- BaCaNi3 (P3m1): r²SCAN+rVV10 reflectance (450 nm) 48 %, reflectance (550 nm) 49 %, reflectance (633 nm) 52 %, reflectance (650 nm) 53 %
- orthorhombic In₅Au₂Sr (Immm): r2SCAN meta-GGA reflectance (450 nm) 70 %, reflectance (550 nm) 71 %, reflectance (633 nm) 72 %, reflectance (650 nm) 72 %
- tetragonal PtRhNiW (I4̄m2): r2SCAN meta-GGA reflectance (450 nm) 65 %, reflectance (550 nm) 59 %, reflectance (633 nm) 60 %, reflectance (650 nm) 60 %
- hexagonal In₃Rh₂RuMg₃ (P6̄2m): r2SCAN meta-GGA reflectance (450 nm) 53 %, reflectance (550 nm) 53 %, reflectance (633 nm) 56 %, reflectance (650 nm) 57 %
- tetragonal Al₃Ag₄MgSr₂ (P4̄m2): r2SCAN meta-GGA reflectance (450 nm) 66 %, reflectance (550 nm) 71 %, reflectance (633 nm) 75 %, reflectance (650 nm) 75 %
- hexagonal GaNbPt₂ (P6₃/mmc): r2SCAN meta-GGA reflectance (450 nm) 51 %, reflectance (550 nm) 54 %, reflectance (633 nm) 53 %, reflectance (650 nm) 52 %
- monoclinic Al₂Au₄Cu₃ (C2/m): r2SCAN meta-GGA reflectance (450 nm) 57 %, reflectance (550 nm) 65 %, reflectance (633 nm) 74 %, reflectance (650 nm) 76 %
- monoclinic Ga₃Pd₂Ba₂ (C2/m): r2SCAN meta-GGA reflectance (450 nm) 46 %, reflectance (550 nm) 52 %, reflectance (633 nm) 50 %, reflectance (650 nm) 50 %
- orthorhombic Zn₈Ag₃Sr₃ (Immm): r2SCAN meta-GGA reflectance (450 nm) 67 %, reflectance (550 nm) 69 %, reflectance (633 nm) 74 %, reflectance (650 nm) 74 %
- monoclinic PtPd₄Nb₂ (C2/m): r2SCAN meta-GGA reflectance (450 nm) 59 %, reflectance (550 nm) 55 %, reflectance (633 nm) 54 %, reflectance (650 nm) 55 %
- orthorhombic dicobalt phosphide: r2SCAN meta-GGA reflectance (450 nm) 49 %, reflectance (550 nm) 51 %, reflectance (633 nm) 52 %, reflectance (650 nm) 52 %
- monoclinic IrSr₂Ge₂ (C2/m): r2SCAN meta-GGA reflectance (450 nm) 40 %, reflectance (550 nm) 45 %, reflectance (633 nm) 42 %, reflectance (650 nm) 43 %
- monoclinic Ir₂La₃Si₄ (C2/m): r2SCAN meta-GGA reflectance (450 nm) 46 %, reflectance (550 nm) 42 %, reflectance (633 nm) 45 %, reflectance (650 nm) 47 %
- tetragonal AuPd₃Ti₂ (P4mm): r2SCAN meta-GGA reflectance (450 nm) 51 %, reflectance (550 nm) 50 %, reflectance (633 nm) 49 %, reflectance (650 nm) 49 %
- cubic Ti₂AgS₄ (Fd3̄m): r2SCAN meta-GGA reflectance (450 nm) 40 %, reflectance (550 nm) 33 %, reflectance (633 nm) 32 %, reflectance (650 nm) 32 %
- rhombohedral SnAg₂Ba (R3̄m): r2SCAN meta-GGA reflectance (450 nm) 43 %, reflectance (550 nm) 52 %, reflectance (633 nm) 62 %, reflectance (650 nm) 62 %